* C20H22Cl2CuN2O2 (P-1, triclinic): r2SCAN+rVV10 shifted to the HSE06 gap threshold energy for direct absorption of 1 per micrometer 3.53 eV, theoretical absorption edge offset above Eg 0.57 eV, threshold energy for direct absorption of 10 per micrometer 3.94 eV, α at 589 nm (direct transitions only) 0.00 per μm, ideal solar cell efficiency for a 0.5 μm thick absorber with direct absorption only 1.9 %
* In4PSb3 (R3m, rhombohedral), under uniaxial strain of -0.75% in the [0001] direction: DFT-PBEsol V/N 32.1 Å3/atom
* AgMnIn4S8 (R3m, rhombohedral), Ag 3d5/2 core electrons: DFT-HSE06 Fermi-referenced EB 364.69 eV
* KTi2NbO6 (C2/m, monoclinic): DFT-HSE06 theoretical VBM–CBM gap 1.40 eV